{"formula": "Al2La2Si", "sg": "Cmcm", "xc": "DFT (r2SCAN)", "E_above_hull [meV/atom]": 3, "energy of cohesion [eV per atom]": 4.61, "D(EF) [per eV per atom]": 0.40, "bare Sommerfeld coefficient [mJ/(mol K²)]": 4.70, "density [g cm⁻³]": 4.67}